Computed values

At the DFT (r2SCAN) level, MgCu4P2 [P42/mnm] (-2.4% biaxial strain in the (001) plane, other dimensions held) (remark: without LO-TO splitting) shows a highest Γ-point phonon frequency of 396 cm⁻¹.

According to DFT (r2SCAN), La2InGaO6 [P21/c] has a F_vib(50 K) of 55 meV atom⁻¹, a F_vib(100 K) of 53 meV atom⁻¹, a F_vib(200 K) of 42 meV atom⁻¹, a F_vib(298 K) of 23 meV atom⁻¹, a F_vib(600 K) of -75 meV atom⁻¹ and a F_vib(1000 K) of -262 meV atom⁻¹.

At the DFT (r2SCAN) level, CuAg2Sn4 [C2/m] shows a density of states N(E) averaged over approximately EF ± 0.2 eV of 0.345 states/eV per atom, a G_VRH of 20.66 GPa, a Hill-averaged Young's modulus of 56.32 GPa, a ν_VRH of 0.363, a polycrystalline longitudinal sound velocity of 3.444 km s⁻¹ and a polycrystalline transverse sound velocity of 1.598 km s⁻¹.

According to r²SCAN+U, Ba3Fe2NbO9 [P-3m1] (remark: may be too low, without LO-TO splitting) has a phonon cut-off frequency ν_max of 753 cm⁻¹.

At the r²SCAN+rVV10 and r²SCAN level, TbAgTe2 [P-421m] shows a frequency of the strongest IR mode of 146 cm⁻¹, an integrated IR intensity (strongest peak) of 295 km/mol, a ΣI_IR of 755 km/mol and a highest LO frequency of the IR-active modes of 172 cm⁻¹.

According to HSE06 + SOC, electrons in Ca3Al2Si2 [Immm] has a Seebeck coefficient S at T = 600 K and doping concentration 1e+18 cm⁻³ of -1 μV K⁻¹, a Seebeck coefficient S at T = 600 K and doping concentration 1e+20 cm⁻³ of 0 μV K⁻¹ and a Seebeck coefficient S at T = 600 K and doping concentration 1e+21 cm⁻³ of 2 μV K⁻¹.

According to r²SCAN+rVV10, C9H4CoN2O4 [P21/c] has a main component Vzz of the EFG tensor at Co of -10.0 ×10²¹ V/m², a Co-site field-gradient asymmetry parameter of 0.69, a size of the Co NMR quadrupolar coupling CQ of 102 MHz and a highest ν_NQR(Co) of 20.7 MHz.

According to DFT (r2SCAN), Mg3V2O8 [Cmce] has a formation energy per atom of -2.86 eV/atom.

At the hybrid DFT (HSE06) level, HfO2 [Pbcn] shows an electron band mass of 0.93 m_e.

According to DFT (r2SCAN), Nb12Sn3Bi [Pmmm] has an interband ε2 at 0.5 eV of 77, an interband ε2 at 0.75 eV of 51, an interband ε2 at 1 eV of 36, an interband ε2 at 1.25 eV of 38, an interband ε2 at 1.5 eV of 35 and an interband ε2 at 2 eV of 26.

At the hybrid DFT (HSE06) level, W incorporated on the Hf sublattice in HfZrO4 [Pc] (an ordered alloy) (remark: some electrons of W_Hf(-4) may be the host's own; some electrons of W_Hf(-6) may be the host's own; W_Hf(-6) may not be converged; the host may rearrange around W_Hf(-6)) shows a charge-state transition level (6-/4-) referenced to the VBM of 5.54 eV and a charge-state transition level (6-/4-) under the CBM of 0.04 eV.

According to r²SCAN+rVV10 with HSE06 band edges, R-3m LiRhO2 (0001)/R-3m CsICl2 (01-12) has a valence band step from CsICl2 to LiRhO2 of 1.21 eV and a conduction band step from CsICl2 to LiRhO2 of 1.38 eV.